Calculated properties

crystal & space group & theory & result \\
\hline
Heusler HfCo₂Sn & - & HISS & unit cell volume 245.9 Å³; number of atoms in the cell 16; volume per atom 15.37 Å³ \\
NiCu₂ & Immm & DFT-PBEsol & unit cell volume 66.15 Å³; number of atoms in the cell 6 \\